First-principles data

1. Cu₃Ga₃SiSe₈ [P4̄], F replacing Se (F(Se)), Wyckoff position 4h (0.25, 0.25, 0.39), at the chemical potential limit most favourable to the defect: r2SCAN with HSE06 band edges formation energy (charge +1, Fermi level at VBM) 0.57 eV, formation energy (charge 0, Fermi level at VBM) 1.82 eV, formation energy (charge -1, Fermi level at VBM) 3.51 eV
2. GaAl3P4 [P-43m], interstitial P, in the growth that favours it most: r2SCAN with HSE06 band edges formation energy (charge +3, Fermi level at VBM) 2.18 eV, formation energy (charge +2, Fermi level at VBM) 2.48 eV, formation energy (charge 0, Fermi level at VBM) 3.75 eV, formation energy (charge -1, Fermi level at VBM) 5.08 eV
3. monoclinic InSe, S replacing Se (S(Se)), under the most favorable growth conditions for the defect: r2SCAN+rVV10 with HSE06 band edges formation energy (charge +2, Fermi level at VBM) 0.98 eV, formation energy (charge 0, Fermi level at VBM) 0.09 eV
4. YAl₇N₈ [Cm], N-on-Al antisite (N(Al)), Wyckoff position 4b at (0.25, 0.26, 0.51), most favourable chemical potential limit for the defect: r2SCAN with HSE06 band edges (remark: further charges may be stable) formation energy (charge -4, Fermi level at VBM) 21.41 eV
5. K2NiF4-type Ba₂SnO₄, F replacing O (F(O)), 4e (0, 0, 0.16), under optimal growth conditions for forming this defect: r2SCAN with HSE06 band edges formation energy (charge +1, Fermi level at VBM) -2.28 eV, formation energy (charge -1, Fermi level at VBM) 5.64 eV
6. beta-Ga₂O₃, C replacing Ga (C(Ga)), 4i site at (0.09, 0, 0.29), under the growth conditions most favorable for the defect: r2SCAN with HSE06 band edges (remark: further charges may be stable) formation energy (charge +1, Fermi level at VBM) -0.97 eV, formation energy (charge 0, Fermi level at VBM) 3.18 eV, formation energy (charge -1, Fermi level at VBM) 7.92 eV
7. K₃PaSn₂S₆ [C2/m], Sb replacing Sn (Sb(Sn)), under the most favorable growth conditions for the defect: r2SCAN+rVV10 with HSE06 band edges (remark: further charges may be stable) formation energy (charge +1, Fermi level at VBM) -0.42 eV
8. BiGaTeO₆ [P312], F replacing O (F(O)), under the most favorable growth conditions for the defect: r2SCAN with HSE06 band edges formation energy (charge +1, Fermi level at VBM) -0.92 eV, formation energy (charge 0, Fermi level at VBM) 1.60 eV, formation energy (charge -1, Fermi level at VBM) 3.47 eV
9. CuGaSeS [I2₁2₁2₁], Cu-on-Ga antisite (Cu(Ga)), under the most favorable growth conditions for the defect: r2SCAN with HSE06 band edges (remark: further charges may be stable) formation energy (charge -2, Fermi level at VBM) 2.21 eV
10. 6H-ZnS [P6₃mc], N replacing S (N(S)), Wyckoff 2b, x = 1/3, y = 2/3, z = 0.29, at the chemical potential limit most favourable to the defect: r2SCAN with HSE06 band edges (remark: further charges may be stable) formation energy (charge -1, Fermi level at VBM) 3.16 eV
11. orthorhombic Sb₂O₃ [Pccn], Sb interstitial (Sbᵢ), under the most favorable growth conditions for the defect: r2SCAN with HSE06 band edges formation energy (charge +3, Fermi level at VBM) -2.57 eV, formation energy (charge +1, Fermi level at VBM) 1.32 eV, formation energy (charge 0, Fermi level at VBM) 3.97 eV, formation energy (charge -1, Fermi level at VBM) 5.56 eV, formation energy (charge -2, Fermi level at VBM) 7.84 eV, formation energy (charge -3, Fermi level at VBM) 9.68 eV
12. BaMg3TiN4 [Cm], Ba vacancy, in the growth that favours it most: r2SCAN with HSE06 band edges formation energy (charge -1, Fermi level at VBM) 4.87 eV, formation energy (charge -2, Fermi level at VBM) 5.78 eV
13. příbramite (CuSbSe₂) [Pnma], Cr replacing Cu (Cr(Cu)), under the most favorable growth conditions for the defect: r2SCAN+rVV10 with HSE06 band edges formation energy (charge +2, Fermi level at VBM) 1.07 eV, formation energy (charge +1, Fermi level at VBM) 1.01 eV, formation energy (charge 0, Fermi level at VBM) 1.66 eV
14. BeCN2 [I-42d], Be vacancy, in equilibrium with the phases into which the crystal would decompose: r2SCAN with HSE06 band edges formation energy (charge +2, Fermi level at VBM) 3.98 eV, formation energy (charge +1, Fermi level at VBM) 4.45 eV, formation energy (charge -1, Fermi level at VBM) 5.72 eV, formation energy (charge -2, Fermi level at VBM) 8.11 eV
15. Ca₅Al₂Sb₆ [Pbam], O replacing Sb (O(Sb)), Wyckoff position 4h (0.02, 0.4, 0.5), at the chemical potential limit most favourable to the defect: r2SCAN+rVV10 with HSE06 band edges (remark: further charges may be stable) formation energy (charge -1, Fermi level at VBM) 1.65 eV
16. Ca2P2S6 [P21/c], Se on S's site, site 4e at 0.27 0.69 0.95, in the growth that favours it most: r2SCAN with HSE06 band edges (remark: further charges may be stable) formation energy (charge +2, Fermi level at VBM) -0.56 eV, formation energy (charge +1, Fermi level at VBM) -0.39 eV, formation energy (charge 0, Fermi level at VBM) 0.01 eV
17. W2MoSe6 [P-6m2], W on Mo's site, in the growth that favours it most: r2SCAN+rVV10 with HSE06 band edges formation energy (charge 0, Fermi level at VBM) 0.01 eV
18. ScVO₂(SeO₃)₂ [P2₁/c], vanadium interstitial, under the most favorable growth conditions for the defect: r2SCAN with HSE06 band edges formation energy (charge +5, Fermi level at VBM) -3.14 eV, formation energy (charge +4, Fermi level at VBM) -2.62 eV, formation energy (charge +3, Fermi level at VBM) -1.51 eV, formation energy (charge +2, Fermi level at VBM) -0.28 eV, formation energy (charge +1, Fermi level at VBM) 2.25 eV, formation energy (charge 0, Fermi level at VBM) 4.87 eV
19. NbRhGe [F4̄3m], Nb monovacancy (V(Nb)), under the most favorable growth conditions for the defect: r2SCAN with HSE06 band edges formation energy (charge +3, Fermi level at VBM) 2.44 eV, formation energy (charge +2, Fermi level at VBM) 2.16 eV, formation energy (charge +1, Fermi level at VBM) 1.97 eV, formation energy (charge 0, Fermi level at VBM) 2.91 eV, formation energy (charge -1, Fermi level at VBM) 3.91 eV, formation energy (charge -2, Fermi level at VBM) 4.97 eV
20. Dy₃AgGeS₇ [No. 173], iron atom occupying a dysprosium lattice site, at the allowed chemical potentials that minimize its formation energy: r2SCAN with HSE06 band edges formation energy (charge +3, Fermi level at VBM) 1.17 eV, formation energy (charge +2, Fermi level at VBM) 1.16 eV, formation energy (charge +1, Fermi level at VBM) 1.40 eV, formation energy (charge 0, Fermi level at VBM) 1.68 eV, formation energy (charge -1, Fermi level at VBM) 2.65 eV, formation energy (charge -2, Fermi level at VBM) 5.02 eV
21. rutile HfO2 [P42/mnm], O vacancy, in the growth that favours it most: r2SCAN with HSE06 band edges (remark: further charges may be stable) formation energy (charge +2, Fermi level at VBM) -5.51 eV, formation energy (charge +1, Fermi level at VBM) -2.30 eV, formation energy (charge 0, Fermi level at VBM) 1.70 eV
22. GeSiS3 [P21/c], S on Si's site, in the growth that favours it most: r2SCAN+rVV10 with HSE06 band edges formation energy (charge -4, Fermi level at VBM) 11.32 eV
23. Bi₃ScO₆ [R3̄], F replacing O (F(O)), 18f (0.02, 0.17, 0.88), growth conditions giving the lowest defect formation energy: r2SCAN with HSE06 band edges (remark: further charges may be stable) formation energy (charge +1, Fermi level at VBM) -1.69 eV, formation energy (charge -1, Fermi level at VBM) 3.83 eV
24. Mg2SnSiP4 [I-4], Mg vacancy, site 2c at 0 0.5 0.25, in the growth that favours it most: r2SCAN with HSE06 band edges (remark: further charges may be stable) formation energy (charge -2, Fermi level at VBM) 4.87 eV